Computed values

alpha-LiAlO2 (space group R-3m) by r2SCAN+D4 => magnetization M 0.00 μ_B/atom
orthorhombic LaNi4Cu2Ge2 (space group Cmcm) by DFT (r2SCAN) => magnetization M 0.00 μ_B/atom
monoclinic CsCr5Te2S6 (space group C2/m) by DFT (PBE) => magnetization M 0.00 μ_B/atom
monoclinic Na2NiFeO4 (space group P2/c) by r2SCAN+U => magnetization M 0.00 μ_B/atom
tetragonal PtSe (space group P4/mbm) by DFT (r2SCAN) => magnetization M 0.00 μ_B/atom
Pb4OSe3 (space group Pmmn) by DFT (r2SCAN) => magnetization M 0.00 μ_B/atom
LiScPdSn (space group F-43m) by hybrid DFT (HSE06) => magnetization M 0.00 μ_B/atom
tetragonal GdPtSi (space group I41md) by DFT (r2SCAN) => magnetization M 0.00 μ_B/atom
LaOBr (space group P4/nmm) by r2SCAN+rVV10 => magnetization M 0.00 μ_B/atom
cubic dinitrogen tetroxide (nitrogen dioxide) by PBE+D3 => magnetization M 0.00 μ_B/atom
tetragonal KHf2N3 (space group I4/mmm) by DFT (r2SCAN) => magnetization M 0.00 μ_B/atom
rhombohedral Sr2LaNbO6 (space group R3) by DFT (r2SCAN) => magnetization M 0.00 μ_B/atom
Ca2Ni(CN2)N (space group Pmmm) by r2SCAN+rVV10 => magnetization M 0.00 μ_B/atom
orthorhombic LaMnO(BO3) (space group Pnma) by DFT (r2SCAN) => magnetization M 0.00 μ_B/atom
monoclinic zirconium dibromide (space group C2/m) by r2SCAN+rVV10 => magnetization M 0.00 μ_B/atom
monoclinic Ni2FeCl7 (space group C2/m) by r2SCAN+rVV10 => magnetization M 0.00 μ_B/atom
rhombohedral lithium hexafluoroaurate (space group R-3c) by DFT (r2SCAN) => magnetization M 0.00 μ_B/atom
tetragonal RbLi2YF6 (space group P4/n) by DFT (PBE) => magnetization M 0.00 μ_B/atom
rhombohedral LiNiRhCl6 (space group R3) by DFT (r2SCAN) (remark: the magnetic order is undecided) => magnetization M 0.22 μ_B/atom
rock salt yttrium nitride (space group Fm-3m) by DFT (PBEsol) => magnetization M 0.00 μ_B/atom
RbGd3O4F2 (space group P21/m) by hybrid DFT (HSE06) => magnetization M 0.00 μ_B/atom
cubic Ni3AlC (space group Pm-3m) by DFT (r2SCAN) => magnetization M 0.00 μ_B/atom
tetragonal ZrFe4P2H (space group P-4n2) by DFT (r2SCAN) => magnetization M 1.08 μ_B/atom
K7I5 (space group C2/m) by HSEsol => magnetization M 0.00 μ_B/atom
triclinic Tl3In2Cl7 (space group P1) by optB86b-vdW => magnetization M 0.00 μ_B/atom
TlIrF8 (space group P-1) by DFT (r2SCAN) => magnetization M 0.00 μ_B/atom
CsCaBiCl6 (space group P312) by r2SCAN+rVV10 => magnetization M 0.00 μ_B/atom
cubic FeRuSi2 (space group Fm-3m) by DFT (PBE) => magnetization M 0.00 μ_B/atom
orthorhombic Cs2AgClF8 (space group Immm) by DFT (r2SCAN) => magnetization M 0.00 μ_B/atom
monoclinic lithium metaarsenite (space group C2/c) by DFT (r2SCAN) => magnetization M 0.00 μ_B/atom
monoclinic K2V3O5 (space group Cm) by r2SCAN+U => magnetization M 0.00 μ_B/atom
tetragonal LuMn4Si2H2 (space group P42/mnm) by DFT (r2SCAN) => magnetization M 0.00 μ_B/atom